With r²SCAN linear response, we obtain for CoF₃ in Cmmm a magnon bandwidth by linear response of 115 meV, a Curie-Weiss temperature by linear response of -632 K and a magnon speed by linear response of 39.9 km/s.
With r²SCAN linear response, we obtain for Co₂Na₅S₄Br in I4mm a magnon bandwidth by linear response of 91 meV, a Curie-Weiss temperature by linear response of -490 K, a magnon speed by linear response of 42.6 km/s and a mean-field Néel temperature by linear response of 490 K.
Calculations on VTiO₃ in R3̄ with r²SCAN linear response yield a magnon bandwidth by linear response of 183 meV, a Curie-Weiss temperature by linear response of -932 K, a magnon speed by linear response of 59.1 km/s and a mean-field Néel temperature by linear response of 904 K.
Calculations on infinite-layer CuCaO₂ with r²SCAN linear response yield a magnon bandwidth by linear response of 597 meV and a Curie-Weiss temperature by linear response of -364 K.